| Compound | Space group | Case | Theory | Polar optical phonon scattering rate of electrons in the pure crystal at 900 K [per ps] |
|---|---|---|---|---|
| Se$_2$S | P2$_1$/c, no. 14 | temperature: 900, bands: hse06, carriers: electrons, doping: 19 | AMSET without the carriers' screening of phonons (r2SCAN's bands fitted to HSE06's, with spin-orbit coupling) | 50.3 |